Simulation summary

Within WC, IrRhPt$_{10}$ [#139] (remark: doubtful: it includes the strain energy of another functional's geometry) is found to have a mixing enthalpy with respect to P4/mmm RhPt$_5$ and P4/mmm IrPt$_5$ of -2.712 meV per atom.